First-principles data

With r2SCAN+U, we obtain for Mg10FeO11 [No. 2] an electric field gradient Vzz at Fe of 17.7 ×10²¹ V/m² and an asymmetry parameter of the electric field gradient at Fe of 0.03.

Calculations on Te0.87As0.13 glass with r2SCAN+rVV10 (remark: a learned potential made the glass; this method failed its lab check; its conductivities tend to be low) yield a κAF(600 K) of 0.144 W/m·K.

With r2SCANh, we obtain for SrTeO3 [No. 58] a formation energy of -2.1 eV atom⁻¹.

Calculations on TiMnSb [No. 62] with r²SCAN yield a formation energy of -0.4 eV atom⁻¹.

Calculations on beta-CsCoO2 with r2SCAN+U yield an E_hull of 0.0 meV per atom and a ρ of 4.80 g/cm³.

Calculations on an In antisite on the Ta site in double perovskite Ba2InTaO6 (optimal growth conditions for forming the defect) with r2SCAN with HSE06 band edges (remark: further charges may be stable) yield an energy of defect formation with the Fermi level at the gap centre of -1.45 eV.

Calculations on CaYRu4 [No. 216] with r²SCAN yield a ρ of 8.26 g/cm³.

With r²SCAN, we obtain for LaNi2Rh3 [No. 191] an imaginary part of the dielectric constant due to interband transitions at 3 eV of 13 and an imaginary part of the dielectric constant due to interband transitions at 5 eV of 6.6.

Calculations on Hf3O3N2 [No. 8] with r²SCAN yield a band center of the strongest IR absorption of 448 cm-1, an IR intensity of the most intense mode of 3973 km/mol, an infrared intensity sum of 11338 km/mol and a highest polar longitudinal optical phonon frequency of 800 cm-1.

Calculations on NiPd3Cu12 [No. 123] with r²SCAN yield a density of electronic states at εF of 0.42 per eV per atom.

Calculations on Y3BiO6 [Cmc21] with r²SCAN (remark: signs depend on the cell's orientation) yield a second-order NLO tensor element d33 of -24.0 pm/V, a second-order NLO tensor element d32 of -6.60 pm/V and a second-order NLO tensor element d31 of -5.54 pm/V.

With r2SCAN+rVV10, we obtain for ZrTa2Te6 [No. 12] a L* value of 62, a CIELAB a* (+ red, − green) of 6, a color parameter b* of 4 and a chroma C* of 8.